DFT results

## PtRh9W2 (space group No. 123)
r²SCAN results
energy above the ground-state hull: 17 meV atom⁻¹
cohesive energy: 6.08 eV atom⁻¹
electronic DOS g(EF): 0.79 per eV per atom
bare linear specific-heat coefficient γb: 22.3 mJ/(mol K²)
theoretical density: 14.59 g/cc
formation energy E_f calculated with spin–orbit coupling (SOC): -0.197 eV atom⁻¹

## TiWSr2O6 (space group No. 12)
PBEsol+DMFT results
γel: 8.68 mJ/(mol K²)

## Ti2Sc (space group No. 59)
r²SCAN results
energy above the ground-state hull: 82 meV atom⁻¹
cohesive energy: 4.38 eV atom⁻¹
electronic DOS g(EF): 0.69 per eV per atom
bare linear specific-heat coefficient γb: 4.86 mJ/(mol K²)
theoretical density: 3.97 g/cc

## Pt3Ag (space group No. 47)
PBEsol results
lowest zone-center optical phonon frequency (negative if imaginary): 78.89 1/cm
mean linear thermal expansivity at 300 K: 9.514 ×10⁻⁶ K⁻¹
Grüneisen γ(300 K): 2.491
heat capacity Cp at 300 K: 102.00 J/(mol K)
entropy at 298.15 K: 161.12 J/(mol K)

## GaMoNb (space group No. 107)
r²SCAN results
energy above the ground-state hull: 115 meV atom⁻¹
cohesive energy: 5.18 eV atom⁻¹
electronic DOS g(EF): 0.36 per eV per atom
bare linear specific-heat coefficient γb: 2.55 mJ/(mol K²)
theoretical density: 8.82 g/cc

## Ga2AuPd8 (space group No. 71)
r²SCAN results
energy above the ground-state hull: 25 meV atom⁻¹
cohesive energy: 4.18 eV atom⁻¹
electronic DOS g(EF): 0.40 per eV per atom
bare linear specific-heat coefficient γb: 10.4 mJ/(mol K²)
theoretical density: 11.68 g/cc
formation energy E_f calculated with spin–orbit coupling (SOC): -0.367 eV atom⁻¹

## Y8PtAs3Te4 (space group R-3m)
r²SCAN+rVV10 results
energy above the ground-state hull: 41 meV atom⁻¹
cohesive energy: 5.42 eV atom⁻¹
electronic DOS g(EF): 0.39 per eV per atom
bare linear specific-heat coefficient γb: 14.9 mJ/(mol K²)
theoretical density: 6.34 g/cc
formation energy E_f calculated with spin–orbit coupling (SOC): -1.666 eV atom⁻¹

## Pt9MnTa2 (space group No. 123)
r²SCAN results
energy above the ground-state hull: 26 meV atom⁻¹
cohesive energy: 6.55 eV atom⁻¹
electronic DOS g(EF): 0.09 per eV per atom
bare linear specific-heat coefficient γb: 2.4 mJ/(mol K²)
theoretical density: 19.41 g/cc
formation energy E_f calculated with spin–orbit coupling (SOC): -0.674 eV atom⁻¹

## Cr3O6H (space group No. 8)
r²SCAN+U results
energy above the ground-state hull: 3 meV atom⁻¹
electronic DOS g(EF): 0.17 per eV per atom
bare linear specific-heat coefficient γb: 4.0 mJ/(mol K²)
theoretical density: 4.55 g/cc

## AuSn2 with Bi substituted for 8 of the 16 Sn atoms
r²SCAN results
volume change on formation from the elements: -1.51 %
enthalpy of formation: -0.0967 eV/atom
decomposition energy (compound minus competing phases): 0.0318 eV/atom

## Sc2Se2O10Te (space group No. 14)
r²SCAN results
vibrational contribution to the entropy at 50 K: 28 J/(mol K)
vibrational contribution to the entropy at 100 K: 90 J/(mol K)
vibrational contribution to the entropy at 200 K: 212 J/(mol K)
vibrational contribution to the entropy at 298 K: 312 J/(mol K)
vibrational contribution to the entropy at 600 K: 531 J/(mol K)
vibrational contribution to the entropy at 1000 K: 711 J/(mol K)

## VTiN (space group No. 129)
r²SCAN results
energy above the ground-state hull: 0.0 meV atom⁻¹
cohesive energy: 6.06 eV atom⁻¹
electronic DOS g(EF): 0.43 per eV per atom
bare linear specific-heat coefficient γb: 3.06 mJ/(mol K²)
theoretical density: 5.69 g/cc